First-principles data

Compound	Space group	System	Method	Remark	Result	measured
rock-salt YbSe	Fm-3m	-	rVV10	-	isotropic shear modulus 39.2 GPa; isotropic Young's modulus 94.8 GPa; isotropic Poisson's ratio 0.208; elastic constant C11 139 GPa; elastic constant C12 11.7 GPa; elastic constant C13 11.7 GPa	-
Sn₁₆NiCu₁₂Ca₃O₄₈	Fmm2	-	HSE06	-	density 6.68 g/cm³; energy above competing phases 39 meV/atom	-
Ba₄CN₄	Pnma	-	r²SCAN	-	mean electron mass 0.92 m_e	-
Ta₂Ca₄O₉	P3̄c1	at 300 kelvin	r²SCAN	-	lattice thermal conductivity within one 100 nm grain (a) 3.4 W/(m K); lattice thermal conductivity within one 100 nm grain (b) 3.4 W/(m K); lattice thermal conductivity within one 100 nm grain (c) 3.2 W/(m K)	-
KCsSiOS₂	P1̄	-	r2SCAN + spin-orbit coupling	-	valence spin splitting 0.00 meV; valence spin splitting coefficient α 0.00 eV Å; conduction spin splitting 0.00 meV; conduction spin splitting coefficient α 0.00 eV Å	-
Al₃Ga₂In₂As₇	R3m	-	r²SCAN	-	lowest optical phonon at the zone centre (negative if imaginary) 32.72 cm⁻¹; mean lattice thermal conductivity at 300 K 19.62 W/(m K); lattice thermal conductivity across the c axis at 300 K 24.22 W/(m K); mean lattice thermal conductivity at 300 K with a single isotope of each element 19.74 W/(m K)	-
ZnPdCa₄	P4/mmm	-	r²SCAN	-	bulk modulus 29 GPa	-
YScTe2SeS	P1	(001) surface	r²SCAN	-	surface energy 0.29 J/m2	-
Ni₂TmP₂	I4/mmm	-	r²SCAN	-	elastic constant (C11) 289 GPa; elastic constant (C12) 74.6 GPa; elastic constant (C13) 119 GPa; elastic constant (C33) 280 GPa; elastic constant (C44) 115 GPa; elastic constant (C66) 62.5 GPa	-
AlGaTe₃	Cc	-	HSE06 + spin-orbit coupling	-	undoped Seebeck coefficient (600 K) -363 μV/K; undoped Seebeck coefficient (900 K) -303 μV/K	-
PtCoY₂	Pmc2₁	-	r²SCAN	metallic, and in good metals electrons carry most of the heat	bulk over shear modulus 2.78; longitudinal sound speed 3.87 km/s; transverse sound speed 1.91 km/s; mean sound speed 2.15 km/s; Debye temperature 229 K; minimum lattice thermal conductivity 0.55 W/(m K)	-
Fm-3m K2O(110) on P2/c MgWO4(010)	-	-	r2SCAN+rVV10	-	work of separation 0.869 J/m²; shortest distance across 1.97 Å; interface dipole -1.95 eV	-
IrCo₂ (021)	Cmcm	-	r2SCAN+rVV10	-	work function 4.51 eV	-
MgSb₄Te₇ (0001)	P3̄m1	Te-terminated, with Sb, Te and Mg beneath, from the bulk band edges	HSE06	-	surface electron affinity 4.12 eV	-
FeCaC	P4/nmm	-	GGA-PBEsol	-	volume 15.7 Å³/atom	-
Pt₄RhV	Cmc2₁	-	r²SCAN	-	magnetisation 0.007 T; spin polarisation at Fermi level 6 %	-
TiMnLaCaO₆	Pc	-	r2SCAN+U	-	field gradient Vzz (Ti) 3.05 ×10²¹ V/m²; field gradient's asymmetry (Ti) 0.75; quadrupole coupling size (Ti) 18.2 MHz; highest NQR line (Ti) 3.67 MHz	-
Ti₅CN₄	R3̄m	neutral N-site vacancy (V(N)), 6c site (0, 0, 0.1), under N-rich conditions	r²SCAN	-	unrelaxed formation energy 3.36 eV; change of net moment 0.0 μB	-
BiPd₄Ca	F4̄3m	-	r²SCAN	-	permittivity at 633 nm (ε1) -8.2; permittivity at 633 nm (ε2) 27	-
MnPbLi₃O₆	P1	-	r²SCAN	-	energy above hull 153 meV/atom; cohesive energy 4.17 eV/atom; density 5.46 g/cm³; formation energy with spin-orbit coupling -1.620 eV/atom	-
Rb2MnSc2S6	C2/m	-	r²SCAN	-	field gradient Vzz (Rb) -8.25 ×10²¹ V/m²; field gradient's asymmetry (Rb) 0.17; quadrupole coupling size (Rb) 26.6 MHz; highest NQR line (Rb) 13.4 MHz; field gradient Vzz (Mn) -0.51 ×10²¹ V/m²; field gradient's asymmetry (Mn) 0.77	-
Al₂Sr₂TlF₁₁	I4/mmm	-	r²SCAN	-	hole mass (in the ab plane) 14 m_e; hole mass (along c) 30 m_e	-
YSiB	P-6m2	-	r²SCAN	-	unscreened plasma energy of free electrons 3.64 eV; least unscreened plasma energy over polarisations 3.53 eV; lowest plasmon 17.29 eV; sunlight absorbed by an opaque piece 45 %; daylight through a 10 nm film 21 %; width of hyperbolic range 0.00 eV	-
orthorhombic BaI₂	Pnma	-	PET-OMat (a learned potential that was trained on PBE), at its own relaxed structure and not DFT's	-	energy of formation -1.80 eV/atom	formation enthalpy = -602 kJ/mol (298 K)
UO2(H3PO2)(H2PO2)2	P212121	-	HSE06	-	calculated least direct gap 4.48 eV; calculated band gap with spin-orbit coupling 4.21 eV; calculated least direct gap with spin-orbit coupling 4.21 eV	-
BaIn2As2	P2/m	electrons	HSE06 + spin-orbit coupling	-	Seebeck coefficient at 600 K (doping 1e+18 per cm³) -336 μV/K; Seebeck coefficient at 600 K (doping 1e+19 per cm³) -161 μV/K; Seebeck coefficient at 600 K (doping 1e+20 per cm³) -78 μV/K	-
Ti5Mo3	P4/mmm	(110) surface, 6.7 Å film	GGA-PBEsol	-	surface energy 2.27 J/m2	-
Bi₄Ca₃Ba₂	P2₁/c	-	r2SCAN+rVV10 shifted to the HSE06 gap	-	refractive index at long wavelengths 3.67; electronic permittivity 13.5; refractive index at 589 nm 3.50; birefringence at long wavelengths 0.621; birefringence at 589 nm 0.652; onset of direct absorption at 1 per μm 0.88 eV	-
trigonal CaZn₂P₂(101̄1) deposited on orthorhombic V₂MoO₈(010)	-	-	r2SCAN+rVV10	-	shortest distance across 1.99 Å	-
LiB₆O₉F	Pna2₁	-	r²SCAN	-	calculated band gap 7.20 eV	-
CaSnC₂O₆	P6₃/mmc	-	r²SCAN	-	calculated least direct gap 2.35 eV	-
InPtSi	P4/nmm	-	r²SCAN	-	interband ε2 (3 eV) 12; interband ε2 (5 eV) 6.4	-